| Formula | Symmetry | System | Theory | Remark | Result |
|---|---|---|---|---|---|
| Ti2ScN3 | P-3m1, trigonal | - | PBEsol+DMFT | - | calculated E_g 0.00 eV |
| V2P | P-62m, hexagonal | - | r2SCAN meta-GGA | - | ρλ figure of merit along the worst transport axis 65.4 ×10⁻¹⁶ Ω m² |
| AlFeCo2 | P4/mmm, tetragonal | - | r2SCAN meta-GGA | - | plasma frequency 4.58 eV; square root of the mean-square Fermi velocity 6.74 ×10⁵ m/s; λ × ρ_0 16.6 ×10⁻¹⁶ Ω m²; lowest Drude plasma frequency 4.54 eV; ħω_p (max) 4.66 eV; resistivity × MFP along the best axis 16.5 ×10⁻¹⁶ Ω m² |
| Bi-II | - | - | r2SCAN+rVV10 | - | ρλ figure of merit along the worst transport axis 12.8 ×10⁻¹⁶ Ω m² |
| NiSi2/InAlAs2(001) contact | - | - | r2SCAN meta-GGA | - | interface energy 1.23 J/m2 |
| TaZr2Ge2 | P4/mbm, tetragonal | neutral point defect V(Ta), 40-atom supercell, referenced to the pure elements | r2SCAN meta-GGA | - | formation enthalpy 2.38 eV |
| C20H10O18Sm2 | P-1 | - | r2SCAN+rVV10 | 4f levels left out | calculated minimum vertical gap between the valence and conduction bands 2.84 eV |
| Fm-3m NiSi2(110) on P63mc GaN(11-20) | - | - | r2SCAN+rVV10 with HSE06 band edges | this method failed a lab check: a barrier's change between two metals on one substrate | Schottky barrier to the conduction band 0.824 eV; Schottky barrier to the valence band 2.38 eV |